Calculated properties

Within SCAN+rVV10, TaS (tantalum monosulfide) (I41md) is found to have a volume of the conventional unit cell of 120.5 Å³ and a number of atoms in the cell of 8.
Cu4MnNiGe2S8 (Amm2) was studied in GGA-PBEsol, where its volume of the conventional unit cell equals 569.3 Å³ and its number of formula units Z equals 2.
Ti2Cu3 (I4/mmm) was studied in r²SCAN, where its volume of the conventional unit cell (10 atoms) equals 136.5 Å³.
Si5C3 (P-4m2) was studied in GGA-PBEsol, where its volume of the conventional unit cell equals 105.0 Å³ and its number of formula units Z equals 1.
Within GGA-PBEsol, Al3GaBi4S8 (P-1) is found to have a volume of the conventional unit cell of 348.7 Å³ and a number of atoms in the cell of 16.
Within r²SCAN, Sr3ZrO5 (Pmc21) is found to have a volume of the conventional unit cell of 1169 Å³, a number of atoms in the cell of 72 and a volume per atom of 16.24 Å³.
pyrite iridium(IV) sulfide was studied in GGA-PBEsol, where its volume of the conventional unit cell equals 182.5 Å³ and its number of atoms in the cell equals 12.
Within r²SCAN, Sr3MnFe2O8 (P4/mmm) is found to have a volume of the conventional unit cell of 170.8 Å³ and a number of atoms in the cell of 14.
Within GGA-PBEsol, RbAgSiF6 (P312) is found to have a volume of the conventional unit cell (9 atoms) of 154.7 Å³.
Within MACE-MPA-0 (machine-learned potential), AlBN2 (R3m) is found to have a volume of the conventional unit cell (hexagonal axes, 12 atoms) of 99.68 Å³.
Within r²SCAN, Fe13Ga3 (Amm2) is found to have a volume of the conventional unit cell (32 atoms) of 387.5 Å³ and a volume per atom of 12.11 Å³.
Within r²SCAN, Li2RuF6 (P42/mnm) is found to have a volume of the conventional unit cell of 193.5 Å³, a number of atoms in the cell of 18 and a volume per atom of 10.75 Å³.
Within r²SCAN, ErPdSn (Pnma) is found to have a volume of the conventional unit cell of 258.4 Å³ and a number of atoms in the cell of 12.
ordered Mg0.25Cd0.75Se (P-43m) was studied in r²SCAN, where its volume of the conventional unit cell equals 225.5 Å³, its number of atoms in the cell equals 8 and its volume per atom equals 28.19 Å³.
Co4InBi (P-6m2) was studied in MACE-MPA-0 (machine-learned potential), where its volume of the conventional unit cell equals 87.28 Å³ and its number of formula units Z equals 1.
MgCdSe2 (P-4m2) was studied in MACE-MPA-0 (machine-learned potential), where its volume of the conventional unit cell equals 229.2 Å³ and its number of formula units Z equals 2.
Within r²SCAN, Ti4CN3 (R-3m) is found to have a volume of the conventional unit cell (hexagonal axes) of 231.4 Å³, a number of atoms in the cell of 24 and a volume per atom of 9.640 Å³.
Within GGA-PBE, rutile-type CaBr2 (P42/mnm) is found to have a volume of the conventional unit cell (6 atoms) of 207.1 Å³.
Within r²SCAN, ZnSiN2 (P-6m2) is found to have a volume of the conventional unit cell of 39.95 Å³, a number of atoms in the cell of 4 and a volume per atom of 9.986 Å³.
Within GGA-PBEsol, Co3SeSn2Te (R3m) is found to have a volume of the conventional unit cell (hexagonal axes, 21 atoms) of 355.5 Å³.
NaMnAs (P4/nmm) was studied in HSE, where its volume of the conventional unit cell (6 atoms) equals 128.2 Å³.
Ba4Al4Si3As (P-6m2) was studied in r2SCAN+rVV10, where its volume of the conventional unit cell equals 328.8 Å³, its number of formula units Z equals 1 and its volume per atom equals 27.40 Å³.
PtAu (P63/mmc) was studied in MS2, where its volume of the conventional unit cell equals 63.36 Å³ and its number of atoms in the cell equals 4.
Within PET-OMat-S (machine-learned potential), Cd6NiPtAu4 (I4/mmm) is found to have a volume of the conventional unit cell of 442.7 Å³ and a number of formula units Z of 2.